We ran DFT-HSE06 on BaTaNO2 [Imma] and found that its unit cell volume is 274.8 Å³ and its number of atoms in the cell is 20.